Simulation summary

* Pb2HfSnO6 in P4mm: DFT (r2SCAN) cell volume V 139.4 Å³, number of atoms in the cell 10, volume per atom 13.94 Å³
* wurtzite ZnS in P63mc: DFT-PBEsol volume of the conventional unit cell (Z = 2) 76.69 Å³
* Zr4Co in Ibam: PET-OMat-S (machine-learned potential) volume of the conventional unit cell (20 atoms) 413.4 Å³
* Pd4S5 in C2/m: r2SCAN+rVV10 conventional cell volume 670.3 Å³, number of atoms in the cell 36
* CaCdSe2 in P3m1: DFT (r2SCAN) unit cell volume (Z = 6) 665.3 Å³, volume per atom 27.72 Å³
* C15 ZrMo2: revPBE+D3 volume of the unit cell 421.4 Å³, number of formula units Z 8
* MgCuP in P63mc: hybrid DFT (HSE06) unit cell volume 90.32 Å³, number of atoms in the cell 6
* zinc-blende tungsten mononitride: DFT (LDA) volume of the conventional unit cell (Z = 4) 96.15 Å³
* L11 PtPd: PET-MAD-S 1.6 (machine-learned potential) unit-cell volume (hexagonal axes, 6 atoms) 90.68 Å³
* Pb2SeTe in Pmn21: vdW-DF-cx unit cell volume 255.7 Å³, number of formula units Z 2
* CuNi3V4O14 in P1: MACE-MPA-0 (machine-learned potential) unit cell volume (Z = 1) 301.4 Å³
* Ni6InSn in P-6m2: DFT-PBEsol unit-cell volume (Z = 1) 99.54 Å³